r2SCAN run on monoclinic Ba₃CuPtO₆ [C2/c] finished: E_f = -2.0 eV atom⁻¹
HSE06 with spin–orbit coupling run on tetragonal tantalum(IV) oxide [I4₁/a] finished: undoped Seebeck coefficient at 900 K = -497 μV/K
r2SCAN run on monoclinic La₈CuSn₂ [C2/m] finished: interband ε_2 at 0.5 eV = 85, interband ε_2 at 0.75 eV = 56, interband ε_2 at 1 eV = 40, interband ε_2 at 1.25 eV = 33, interband ε_2 at 1.5 eV = 30, interband ε_2 at 2 eV = 19
r²SCAN shifted to the HSE06 gap run on tetragonal Fr₄KF₅ [I4/m] finished: long-wavelength refractive index = 1.56, ion-clamped dielectric constant = 2.45, n(589 nm) = 1.58, long-wavelength Δn = 0.000, optical birefringence at 589 nm = 0.000, Abbe coefficient = 70